Calculated properties

Within PBEsol+DMFT, V₄C₂PS (P6̄m2, No. 187) is found to have an electronic specific-heat coefficient γ of 12.384 mJ/(mol K²).
Experimentally, GaSe (phase not stated) has a heat capacity of 48.6 J/(mol K) (single crystal, 298.15 K, calorimetry). Within r²SCAN+rVV10, γ-GaSe (R3m) is found to have a constant-volume heat capacity at 50 K of 15.8 J/(mol K), a constant-volume heat capacity at 100 K of 31.8 J/(mol K), a constant-volume heat capacity at 200 K of 43.6 J/(mol K), a constant-volume heat capacity at 298 K of 46.8 J/(mol K), a constant-volume heat capacity at 600 K of 49.2 J/(mol K) and a constant-volume heat capacity at 1000 K of 49.6 J/(mol K).